r2SCAN run on Sn7GaV14Nb10H2 in Pmmm finished: cell volume V = 549.4 Å³, number of atoms in the cell = 34, volume per atom = 16.16 Å³
r2SCAN run on Hf4SnC2As in P-6m2 finished: cell volume V = 132.7 Å³, number of formula units Z = 1
r2SCAN+D4 run on rhodochrosite (MnCO3) in R-3c finished: volume of the conventional unit cell (hexagonal axes, 30 atoms) = 304.5 Å³
revPBE+D3 run on blue gold (In2Au) finished: cell volume (12 atoms) = 281.3 Å³
r2SCAN run on W3Zr3N4 in C2 finished: unit cell volume (20 atoms) = 254.4 Å³
r2SCAN run on CrCo7Ga16 in P4/mmm finished: unit cell volume (Z = 1) = 342.7 Å³, volume per atom = 14.28 Å³
r2SCAN+D4 run on C2N4S2 in C2/m finished: unit cell volume (Z = 2) = 253.4 Å³
PBE run on VMoAs3 in C2/m finished: volume of the unit cell = 340.8 Å³, number of formula units Z = 4, volume per atom = 17.04 Å³
PBEsol run on D022 TiAl3 in I4/mmm finished: conventional cell volume (Z = 2) = 124.5 Å³
LDA run on rutile-type WO2 finished: volume of the unit cell = 64.47 Å³, number of atoms in the cell = 6
PBEsol run on KRbNa2Se2 in P4mm finished: unit cell volume = 177.0 Å³, number of atoms in the cell = 6
r2SCAN+rVV10 run on C14H8Br2 in C2/c finished: volume of the conventional unit cell = 1052 Å³, number of formula units Z = 4